With r2SCAN+rVV10, we obtain for the zircon-type YVO₄ (100)–Cr (110) interface (remark: this method failed a lab check: a work of adhesion's change between two substrates) a contact angle of 122 degrees.